Task: estimate the r²SCAN+rVV10 with HSE06 band edges result for I-42d CuGaTe2(110) on F-43m NbFeSb(110).
Answer: valence band discontinuity ΔE_v (positive if higher in CuGaTe2) -0.280 eV and conduction band discontinuity ΔE_c (positive if higher in CuGaTe2) -0.337 eV

Q: What does r²SCAN+rVV10 with HSE06 band edges give for orthorhombic BaGeO3(001) on a hexagonal Si3N4(11-20) substrate?
A: The valence band discontinuity ΔE_v (positive if higher in BaGeO3) is -3.03 eV and the conduction band discontinuity ΔE_c (positive if higher in BaGeO3) is -3.32 eV.